Computed values

Formula	Space group	Theory	Shear modulus [GPa]	Young modulus [GPa]	measured
KAgO2	C2/m	r²SCAN+rVV10	19	52	-
Ba2CaO6U	Fm-3m, cubic	r²SCAN+U	54	138	-
Ni2Te2Zr7	Imm2, orthorhombic	r2SCAN meta-GGA	47	123	-
F6Ni2Pd	P-31m, trigonal	r²SCAN+rVV10	36	97	-
EuLa2Mg3	P-3m1, trigonal	r2SCAN meta-GGA	18	45	-
potassium tetratungstate	P-1, triclinic	r²SCAN+rVV10	31	82	-
B6Co6LaNi6	R-3m, rhombohedral	r2SCAN meta-GGA	121.2	307	-
AlNSc3	Pm-3m, cubic	r2SCAN meta-GGA	93.8	222	Young's modulus = 249 GPa (cubic)